Formula; Space group; System; Method; Remark; Result
Mo3 Nb6 Rh1; P21/m; -; r2SCAN; -; formation energy -0.18 eV/atom
Cs3AcSb2O6; P-3m1; -; r2SCAN+rVV10 shifted to the HSE06 gap; -; "refractive index at 589 nm (across c) 1.96; refractive index at 589 nm (along c) 1.88"
Ag5 F4 S1; I4/m; -; r2SCAN; -; "states at the Fermi level per eV per atom of its element (Ag 4d) 0.47; states at the Fermi level per eV per atom of its element (S 3p) 1.36; states at the Fermi level per eV per atom of its element (F 2p) 0.17"
C16H11Cl2CuN3O2; P-1; -; r2SCAN+rVV10; -; "mean Bader charge (Cu) 1.06 e; mean Bader charge (C) 0.28 e; mean Bader charge (O) -1.19 e; mean Bader charge (N) -1.01 e; mean Bader charge (H) 0.10 e; mean Bader charge (Cl) -0.63 e"
Mn4 N3; C2/c; -; r2SCAN; -; volume 10.2 Å³/atom
Co1 In1 O5 Te1; P21/c; -; r2SCAN+U+rVV10; -; calculated least direct gap 2.57 eV
Al3 Ir1; P63/mmc; -; r2SCAN; -; "shear modulus 63.2 GPa; Young's modulus 168 GPa; Poisson ratio 0.33; density 7.42 g/cm³; hydrostatic bulk modulus 165 GPa; universal anisotropy index 1.7"
Pb1 Pt1 Ti1; F-43m; -; r2SCAN; with spin-orbit coupling; energy above competing phases 60 meV/atom
B2 O5 Sr1 Zn1; C2; at 300 K; r2SCAN; -; "cubic forces at classical thermal displacements percent of harmonic 14; four phonon percent of heat carrying phonons scattering 16; tunnelling percent of conductivity 8"
Al1 Ca1 Sr1; Cmcm; -; r2SCAN; -; formation energy -0.15 eV/atom
tetragonal La2O2Te(102)/tetragonal PbTiO3(100); -; -; r2SCAN+rVV10; -; "work of separation 1.64 J/m²; shortest distance across 1.87 Å; interface dipole -0.726 eV"
Cu2 Na1 O12 Ta4; P-4m2; -; r2SCAN; -; "density 8.13 g/cm³; energy above competing phases 31 meV/atom; cohesive energy 6.50 eV/atom; states at Fermi level 0.22 per eV per atom"